* 1T-platinum disulfide (P-3m1), carriers: electrons: a thermal average over PBEsol's bands (fitted to HSE06's, with spin-orbit coupling) electron conductivity mass m*c from the HSE06 band structure 0.380 m0
* β-gallium(III) selenide: a thermal average over PBEsol's bands (fitted to HSE06's, with spin-orbit coupling) electron conductivity mass m*c from the HSE06 band structure 0.188 m0, hole transport effective mass m*σ from HSE06 bands 0.569 m0
* omeiite (OsAs2), carriers: electrons: a thermal average over PBEsol's bands (fitted to HSE06's, with spin-orbit coupling) electron conductivity mass m*c from the HSE06 band structure 0.778 m0
* zircon (ZrSiO4), carriers: electrons: a thermal average over PBEsol's bands (fitted to HSE06's) electron conductivity mass m*c from the HSE06 band structure 3.067 m0